Computed values

SrAu2Al3 (space group C2/m) by r2SCAN meta-GGA => single-crystal elastic constant C11 150 GPa, single-crystal elastic constant C12 60.0 GPa, single-crystal elastic constant C13 51.5 GPa, single-crystal elastic constant C22 146 GPa, single-crystal elastic constant C23 64.4 GPa, single-crystal elastic constant C33 126 GPa
K2LiMn(CO3)(PO4) (space group P2_1/m, #11) by r²SCAN+U => 3p-projected electron count per K site in the occupied bands 6.0, VBM-referenced center of mass of the occupied K 3p partial DOS -12.38 eV, 3d-projected electron count per Mn site in the occupied bands 5.2, VBM-referenced center of mass of the occupied Mn 3d partial DOS -2.09 eV, 2p-projected electron count per C site in the occupied bands 1.4, VBM-referenced center of mass of the occupied C 2p partial DOS -6.94 eV
BaNiO2 (space group Cmcm) by r2SCAN meta-GGA => crystallographic density D_x 6.04 g/cm³, decomposition energy ΔE_d (compound minus competing phases) -80 meV/atom, cohesive energy E_c 5.16 eV/atom
RbLaUS4 (space group Imma, #74) by r²SCAN+rVV10 => formation energy from the elements -1.94 eV/atom
2H-tungsten disulfide (space group P6_3/mmc, #194), defect pair of an oxygen substitutional on sulfur and a tungsten vacancy defect by HSE06 hybrid DFT (remark: O_S–v_W(-3) may not be converged; v_W(-3) may not be converged) => pairing energy for Fermi energy at the conduction band edge (energy released on pairing) 0.54 eV
zinc-blende ZnO by r2SCAN meta-GGA (remark: signs depend on the cell's orientation) => linear EO (Pockels) coefficient r41 3.71 pm/V
Sr2P2S6 (space group P2_1/c, #14) by HSE06 hybrid DFT => formation energy from the elements -1.25 eV/atom
Ti0.5Al1.5O3 (space group P-1, #2), random substitutional alloy by r²SCAN+U => formation energy from the elements -3.29 eV/atom
CaY3 (space group P-6m2, #187) by r2SCAN meta-GGA => hyperbolic bandwidth 0.00 eV, mean ε2 over 800–2500 nm (interband only, no Drude term) 29
Yb2Cu2O5 (space group Pna2_1, #33) by HSE06 hybrid DFT => computed band-gap energy 3.46 eV
Cu(111)/Bi2Se3 monolayer junction by r²SCAN+rVV10 => unrelaxed work of separation W_sep 1.06 J m-2, interfacial separation d_int 2.24 Å, contact work function 4.97 eV, shift of the vacuum level caused by the 2D overlayer -0.338 eV
Li2Sr2UTe5 (space group C2/m, #12) by r²SCAN+rVV10 => VBM-referenced center of mass of the occupied Te 5p partial DOS -2.09 eV
Ca3Pd (space group Pnma, #62) by r2SCAN meta-GGA => hyperbolic bandwidth 0.00 eV, mean ε2 over 800–2500 nm (interband only, no Drude term) 33
IrGe (space group P2_13, #198) by DFT (PBEsol) => lowest ω_opt(Γ) (< 0 if imaginary) 91.58 cm⁻¹
rubidium hypophosphite (space group Pnma, #62), electron transport by r²SCAN + SOC => absolute Seebeck coefficient S(T = 600 K) at doping level N = 1e+18 cm⁻³ -681 μV K⁻¹, absolute Seebeck coefficient S(T = 600 K) at doping level N = 1e+19 cm⁻³ -483 μV K⁻¹, absolute Seebeck coefficient S(T = 600 K) at doping level N = 1e+20 cm⁻³ -287 μV K⁻¹, absolute Seebeck coefficient S(T = 600 K) at doping level N = 1e+21 cm⁻³ -111 μV K⁻¹
Sc3AuC (space group Pm-3m, #221) by r2SCAN meta-GGA => density of states at the Fermi energy including spin-orbit interaction 0.65 per eV per atom